NaSrIrH6 [F-43m] / r2SCAN / mass density: 4.96 g/cm3 / E_coh per atom: 3.32 eV atom⁻¹